Simulation summary

When In2PbBr2I2 (space group C2/m) (biaxially strained by +1.6% in the (100) plane) is calculated with PBEsol, the static permittivity is 27.5. We ran r2SCAN and r2SCAN+rVV10 on CuCd2GaSe4 (space group I-42m) and found that its static permittivity is 11.2. When Zn4O3S (space group I-42m) (under 12 GPa pressure) is calculated with PBEsol (remark: doubtful), the static permittivity is 9.5. When NaHoS2 (space group R-3m) is calculated with r2SCAN, the static permittivity is 12.5. When wurtz-stannite CZSiS is calculated with r2SCAN, the static permittivity is 8.8. When RbK2LaCl6 (space group R3) (uniaxial strain ∥ [0001]: +4.5%) is calculated with PBEsol, the static permittivity is 5.6. When RbVOF3 (space group Pbam) is calculated with r2SCAN+U and HSE06, the static permittivity is 6.2. When magnesium aluminium oxide spinel (space group Fd-3m) (uniaxial strain ∥ [111]: +2.4%) is calculated with r2SCAN+D3(BJ), the static permittivity is 8.0. Experimentally, unstrained MgAl2O4 (spinel, Fd-3m) has a static permittivity of 8.2 (ceramic, at 1 MHz). We ran r2SCAN on CuPt-ordered Ga2AsP (space group R3m) and found that its static permittivity is 12.3. We ran PBEsol on SrSb2Sc2O7 (space group R32) and found that its static permittivity is 9.9. When Cu2CdSiS4 (space group I-42m) is calculated with PBEsol (remark: doubtful), the static permittivity is 10.5. When ZnAlBO4 (space group I-4) is calculated with PBEsol, the static permittivity is 7.0. When silicon(IV) oxide (space group P2_1) (under 4 GPa pressure) is calculated with PBEsol, the static permittivity is 4.4. When SiO2 (amorphous) at ambient pressure is measured, the static permittivity is 3.9 (298 K). When Ca4CrV3O12 (space group P-1) is calculated with r2SCAN+U, with HSE06's ε∞, the static permittivity is 64.2. When Mg2BeHgZn2Te6 (space group C2) (sheared by +6.75% between the [100] and [010] axes) is calculated with r2SCAN, the static permittivity is 10.8. When potassium manganese trichloride (space group P4/mbm) is calculated with r2SCAN+U and HSE06, the static permittivity is 13.4.